DFT results

Ni2AuSn2Sb2 (space group R-3m) by DFT (r2SCAN) => unscreened Drude plasma frequency ħω_p 5.69 eV, smallest principal value of unscreened ħω_p 4.86 eV, ħω of the lowest plasmon 15.01 eV, Q_LSP (−ε′/ε″) at 633 nm 0.22, fraction of incident sunlight absorbed by an opaque specimen 34 %, daylight transmission at 10 nm thickness 16 %
Zr6NbAu (space group I4/mmm) by DFT (r2SCAN) => unscreened Drude plasma frequency ħω_p 3.66 eV, smallest principal value of unscreened ħω_p 2.84 eV, ħω of the lowest plasmon 15.41 eV, Q_LSP (−ε′/ε″) at 633 nm 0.28, fraction of incident sunlight absorbed by an opaque specimen 35 %, daylight transmission at 10 nm thickness 19 %
Y6Sb3AsSe2 (space group C2/m) by r²SCAN+rVV10 => unscreened Drude plasma frequency ħω_p 3.99 eV, ħω of the lowest plasmon 1.13 eV, width of the transparent region above the plasmon frequency 0.01 eV, fraction of incident sunlight absorbed by an opaque specimen 62 %, daylight transmission at 10 nm thickness 46 %, hyperbolic window width 0.00 eV
TiCu2Zn (space group Fm-3m) by DFT (r2SCAN) => unscreened Drude plasma frequency ħω_p 4.28 eV, ħω of the lowest plasmon 14.67 eV, fraction of incident sunlight absorbed by an opaque specimen 48 %, daylight transmission at 10 nm thickness 35 %, ⟨ε2^inter⟩ (800–2500 nm) 28
CaYbAsCl (space group R3m) by r²SCAN+rVV10 => unscreened Drude plasma frequency ħω_p 0.68 eV, smallest principal value of unscreened ħω_p 0.62 eV, ħω of the lowest plasmon 9.43 eV, fraction of incident sunlight absorbed by an opaque specimen 78 %, daylight transmission at 10 nm thickness 69 %, hyperbolic window width 0.00 eV
Co2Cu (space group P-3m1) by DFT (r2SCAN) => unscreened Drude plasma frequency ħω_p 7.12 eV, smallest principal value of unscreened ħω_p 6.88 eV, ħω of the lowest plasmon 11.41 eV, Q_LSP (−ε′/ε″) at 633 nm 0.64, fraction of incident sunlight absorbed by an opaque specimen 30 %, daylight transmission at 10 nm thickness 23 %
TaAu3 (space group Pmmn) by DFT (r2SCAN) => unscreened Drude plasma frequency ħω_p 3.29 eV, smallest principal value of unscreened ħω_p 2.68 eV, ħω of the lowest plasmon 12.46 eV, fraction of incident sunlight absorbed by an opaque specimen 46 %, daylight transmission at 10 nm thickness 24 %, hyperbolic window width 0.00 eV
Pd4Ga3 (space group R-3) by DFT (r2SCAN) => unscreened Drude plasma frequency ħω_p 4.02 eV, smallest principal value of unscreened ħω_p 3.61 eV, Q_LSP (−ε′/ε″) at 633 nm 0.47, fraction of incident sunlight absorbed by an opaque specimen 37 %, daylight transmission at 10 nm thickness 30 %, hyperbolic window width 0.00 eV
Pd2CuZn5 (space group I4/mmm) by DFT (r2SCAN) => unscreened Drude plasma frequency ħω_p 8.10 eV, ħω of the lowest plasmon 12.55 eV, Q_LSP (−ε′/ε″) at 633 nm 1.9, fraction of incident sunlight absorbed by an opaque specimen 22 %, daylight transmission at 10 nm thickness 39 %, hyperbolic window width 0.00 eV
SmIrSi3 (space group I4mm) by DFT (r2SCAN) => unscreened Drude plasma frequency ħω_p 4.15 eV, smallest principal value of unscreened ħω_p 4.00 eV, ħω of the lowest plasmon 17.71 eV, fraction of incident sunlight absorbed by an opaque specimen 44 %, daylight transmission at 10 nm thickness 21 %, hyperbolic window width 0.00 eV
Zr3CuAu2Al3 (space group P-62m) by DFT (r2SCAN) => unscreened Drude plasma frequency ħω_p 1.88 eV, smallest principal value of unscreened ħω_p 1.76 eV, ħω of the lowest plasmon 15.25 eV, fraction of incident sunlight absorbed by an opaque specimen 43 %, daylight transmission at 10 nm thickness 20 %, hyperbolic window width 0.00 eV
Pd2ZrSi (space group Cmcm) by DFT (r2SCAN) => unscreened Drude plasma frequency ħω_p 3.72 eV, smallest principal value of unscreened ħω_p 3.04 eV, ħω of the lowest plasmon 17.43 eV, fraction of incident sunlight absorbed by an opaque specimen 46 %, daylight transmission at 10 nm thickness 21 %, hyperbolic window width 0.00 eV
Ni4Zn (space group I4/m) by DFT (r2SCAN) => unscreened Drude plasma frequency ħω_p 5.69 eV, ħω of the lowest plasmon 11.20 eV, Q_LSP (−ε′/ε″) at 633 nm 0.60, fraction of incident sunlight absorbed by an opaque specimen 29 %, daylight transmission at 10 nm thickness 23 %, hyperbolic window width 0.00 eV
PrFe4P12 (space group Im-3) by DFT (r2SCAN) => unscreened Drude plasma frequency ħω_p 1.56 eV, ħω of the lowest plasmon 19.89 eV, fraction of incident sunlight absorbed by an opaque specimen 57 %, daylight transmission at 10 nm thickness 23 %, ⟨ε2^inter⟩ (800–2500 nm) 4.5
Cs2AgPbF6 (space group Fm-3m) by DFT (r2SCAN) => unscreened Drude plasma frequency ħω_p 2.27 eV, ħω of the lowest plasmon 1.81 eV, interband transition threshold 0.71 eV, width of the transparent region above the plasmon frequency 2.79 eV, fraction of incident sunlight absorbed by an opaque specimen 63 %, daylight transmission at 10 nm thickness 99 %
Ca5YIn6 (space group Immm) by DFT (r2SCAN) => unscreened Drude plasma frequency ħω_p 5.01 eV, smallest principal value of unscreened ħω_p 4.75 eV, ħω of the lowest plasmon 11.79 eV, Q_LSP (−ε′/ε″) at 633 nm 0.34, fraction of incident sunlight absorbed by an opaque specimen 36 %, daylight transmission at 10 nm thickness 26 %